compound  symmetry  case  method  result
Ce0.25La0.75Fe2P2  I4/mmm  disordered solid solution  r2SCAN  mean absolute spin magnetic moment within Ce atomic spheres 0.99 μ_B; mean absolute spin magnetic moment within Fe atomic spheres 2.33 μ_B
Mn5Si2.25Ge0.75  P63/mcm  random alloy  r2SCAN  mean absolute spin magnetic moment within Mn atomic spheres 2.94 μ_B; mean absolute spin magnetic moment within Ge atomic spheres 0.16 μ_B; mean absolute spin magnetic moment within Si atomic spheres 0.17 μ_B